[RPA@r²SCAN] half-Heusler MgPtSb: E_f = -0.7 eV per atom
[DFT (r2SCAN)] triclinic Mg2Pd3Zn6 (P-1): E_f = -0.4 eV per atom
[PET-OMat-S (machine-learned potential)] tetragonal Ca4SbAsBr2 (I-4m2): E_f = -1.5 eV per atom
[r²SCAN+rVV10] Hg2GeTe4 (I-42m): E_f = -0.1 eV per atom
[r²SCAN+rVV10] NbSn2S6 (R-3) (remark: doubtful: it includes the strain energy of another functional's geometry): E_f = -0.7 eV per atom
[DFT-PBEsol] tetragonal MgPdAu6 (I4/mmm): E_f = -0.3 eV per atom
[DFT (r2SCAN)] hexagonal V2GaC (P6_3/mmc): E_f = -0.6 eV per atom
[DFT (r2SCAN)] HfSiC2 (P63mc) (remark: doubtful): E_f = -0.2 eV per atom
[DFT (r2SCAN)] tetragonal FePt9In2 (P4/mmm): E_f = -0.4 eV per atom
[r²SCAN+rVV10] AgGaGe2Se6 (Cc): E_f = -0.4 eV per atom
[BLYP] tetragonal CaAg2GeSi (I4mm): E_f = -0.2 eV per atom
[DFT (r2SCAN)] Li8As2Po (Immm): E_f = -0.8 eV per atom
[DFT-PBEsol] Nb6AlSn (Pm-3): E_f = -0.2 eV per atom
[DFT (r2SCAN)] tetragonal LaFe4Zn8 (I4/mmm): E_f = -0.1 eV per atom
[DFT (r2SCAN)] tetragonal NbMn2Pt (P4/mmm): E_f = -0.4 eV per atom
[DFT (r2SCAN)] tetragonal NbIr5Al4 (P4/mmm): E_f = -1.0 eV per atom
[DFT (r2SCAN)] rhombohedral NaLaTe2 (R3m): E_f = -1.6 eV per atom
[N12] rhombohedral CoSnBr6 (R-3): E_f = -0.4 eV per atom
[r²SCAN+rVV10] Ag2CuBr6 (P21/c): E_f = -0.3 eV per atom
[DFT (LDA)] tetragonal Zr2NiAl8 (P4/mmm): E_f = -0.5 eV per atom
[r²SCAN+SOC] Ca4Pd4ZnHg (C2/m) (remark: doubtful: it includes the strain energy of another functional's geometry): E_f = -0.7 eV per atom
[r²SCAN+rVV10] monoclinic CdGa2Br6 (C2/c): E_f = -0.9 eV per atom
[SCAN] monoclinic SrNb2O6 (C2/m) (remark: doubtful: it includes the strain energy of another functional's geometry): E_f = -3.0 eV per atom
[r²SCAN+rVV10] orthorhombic BaLuAgSe2S (Cmcm): E_f = -1.8 eV per atom
[DFT (LDA)] monoclinic Pt3TeSSe4 (Cm) (remark: doubtful: it includes the strain energy of another functional's geometry): E_f = -0.4 eV per atom
[hybrid DFT (HSE06)] monoclinic La2Gd4O9 (C2/m): E_f = -3.5 eV per atom
[SevenNet-0 (machine-learned potential)] orthorhombic BaGa2O4 (Pnma): E_f = -2.0 eV per atom
[r²SCAN+rVV10] triclinic C16H10CuF6N2O2 (P-1): E_f = -0.5 eV per atom
[DFT (LDA)] monoclinic Ca2N2F (C2/c) (remark: doubtful: it includes the strain energy of another functional's geometry): E_f = -2.0 eV per atom
[DFT-PBEsol] langbeinite Tl2Cd2(SO4)3: E_f = -1.4 eV per atom
[HSE06+D3(BJ)] trigonal ZrSnS2Te2 (P3m1): E_f = -0.9 eV per atom
[r²SCAN+rVV10] P2S3 (Pmn21): E_f = -0.2 eV per atom; vs observed: P2S3 (phase not stated): formation enthalpy = -19.2 kcal/mol, or -0.167 eV/atom (298 K)